PET-OMat-S (machine-learned potential) run on NiCu2Sn (space group Pmmn, #59) finished: unit cell volume (8 atoms) = 110.5 Å³, volume per atom = 13.81 Å³
SCAN run on wurtzite magnesium selenide (space group P6_3mc, #186) finished: unit cell volume (Z = 2) = 104.2 Å³
EAM (force field) run on FeCoNi (space group I4mm, #107) finished: unit cell volume = 67.22 Å³, number of formula units Z = 2
SevenNet-l3i5 (machine-learned potential) run on Mo4TiN5 (space group R-3m, #166) finished: unit cell volume (hexagonal axes, 30 atoms) = 305.9 Å³
SevenNet-l3i5 (machine-learned potential) run on BaBiO2Br (space group I4mm, #107) finished: unit cell volume = 240.1 Å³, number of atoms in the cell = 10
PBE run on Bi3Y2LuO9 (space group P31m, #157) finished: unit cell volume = 219.9 Å³, number of formula units Z = 1, volume per atom = 14.66 Å³
PET-OMat-S+D3(BJ) (machine-learned potential) run on ordered BiTe0.5Se0.5 (space group P3m1, #156) finished: unit cell volume = 377.9 Å³, number of atoms in the cell = 12
r²SCAN run on ThFeGe2 (space group P2_1/m, #11) finished: unit cell volume = 154.0 Å³, number of formula units Z = 2, volume per atom = 19.25 Å³
PBEsol run on MgZn3S2Te2 (space group Cm, #8) finished: unit cell volume = 391.5 Å³, number of formula units Z = 2
r²SCAN run on CsLiMgH4 (space group R3m, #160) finished: unit cell volume (hexagonal axes) = 1213 Å³, number of atoms in the cell = 84
PBEsol run on CuGeBi (space group P3m1, #156) finished: unit cell volume (3 atoms) = 62.51 Å³
r²SCAN run on FePdP6 (space group C2/m) finished: unit cell volume = 494.4 Å³, number of atoms in the cell = 32, volume per atom = 15.45 Å³
PBE+U run on Cd2VO4 (space group P4322) finished: unit cell volume (28 atoms) = 375.5 Å³
B3LYP run on Li5Al3B2Te10 (space group I-42d, #122) finished: unit cell volume = 2276 Å³, number of atoms in the cell = 80, volume per atom = 28.45 Å³
PET-MAD-S 1.6 (machine-learned potential) run on L12 LaSn3 (space group Pm-3m) finished: unit cell volume (4 atoms) = 108.7 Å³
r²SCAN run on Pb3SnTe4 (space group R-3m, #166) finished: unit cell volume (hexagonal axes) = 821.8 Å³, number of formula units Z = 3
r²SCAN run on Ca6ZrO8 (space group Fm-3m) finished: unit cell volume (Z = 4) = 868.8 Å³, volume per atom = 14.48 Å³
SevenNet-0 (machine-learned potential) run on sphalerite (zinc sulphide) finished: unit cell volume (8 atoms) = 162.0 Å³
r²SCAN run on BaBeSiO4 (space group Cm, #8) finished: unit cell volume (14 atoms) = 191.3 Å³
r2SCAN+rVV10 run on AlWO4F (space group C2/c) finished: unit cell volume = 383.6 Å³, number of formula units Z = 4
LDA run on Cu2InAlSe4 (space group I-42m, #121) finished: unit cell volume = 352.6 Å³, number of formula units Z = 2
HSE06 run on CaIn2Sb (space group P4/mmm, #123) finished: unit cell volume = 109.2 Å³, number of formula units Z = 1
r²SCAN run on TaZn2Al (space group P4/mmm, #123) finished: unit cell volume = 59.60 Å³, number of atoms in the cell = 4
PET-MAD-S 1.6 (machine-learned potential) run on ordered Ga0.75Al0.25N (space group Cmmm, #65) finished: unit cell volume (16 atoms) = 145.2 Å³